crystal; space group; functional; remark; result
Mn2Ga2AlIn; Amm2; PBEsol; another spin order may be lower; magnetic moment 2.76 μB per formula unit
MgCu2-type HfMo₂; -; BLYP; -; total spin moment 0.00 μB per formula unit
La2Pt3Bi; R-3m; PBE; -; total magnetic moment 0.00 μB per formula unit
tetragonal GdCuGa₃; I4mm; r2SCAN; -; total spin moment per formula unit 7.10 μB
rhombohedral LaTi₄Pd₂; R-3m; r2SCAN; the magnetic order is undecided; magnetic moment 0.00 μB per formula unit
YCuIn; P-62m; r2SCAN; -; magnetic moment per formula unit 0.00 μB
NaLiU2S5; I4/m; r2SCAN; -; total spin moment 0.00 μB/formula unit
CaMg3Si4O12; C2; r²SCAN+rVV10; -; net magnetic moment 0.00 μB per formula unit
hexagonal antimony pentachloride; P6₃/mmc; r²SCAN+D4; -; total spin moment per formula unit 0.00 μB
rhombohedral FePd₃; R-3m; PBEsol+SOC; -; magnetic moment per formula unit 4.22 μB
tetragonal Fe₄CoPd₂Cu; P4/mmm; N12; another spin order may be lower; total magnetic moment 12.42 μB per formula unit
Sr5Mn2O9; Cm; r²SCAN+U; -; total spin moment 0.00 μB/formula unit